According to r²SCAN+rVV10, monoclinic CaIn$_{2}$SnTe$_{4}$ in P2/m (temperature: 300 K) has an ω at 50% κ$_{ph}$ accumulation of 42 1/cm and an ω at 90% κ$_{ph}$ accumulation of 75 1/cm.

At the r²SCAN level, cubic MnGa$_{4}$ in Im$\bar{3}$m (temperature: 300 K) shows an ω at 50% κ$_{ph}$ accumulation of 71 1/cm and an ω at 90% κ$_{ph}$ accumulation of 199 1/cm.